Calculated properties

r2SCAN predicts that orthorhombic Rh6Mg5Sb (Immm) has a shortest Rh–Sb distance of 2.65 angstrom and a shortest Mg–Rh distance of 2.67 angstrom.